Calculated properties

Q: What does DFT-r2SCAN give for CsRbGa$_2$TaO$_5$(AsO$_4$) (Pm, #6)?
A: The volumetric mass density is 5.20 g/cm3, the energy relative to competing phases is 8 meV per atom and the cohesive energy (E$_{coh}$) is 5.12 eV per atom.